DFT results

ScSI (Pmmn, #59) by r2SCAN+rVV10 => hole density of states mass 0.63 m_e, effective density of valence states at 300 K 1.3e+19 per cm³, distance to the next valence band 0.27 eV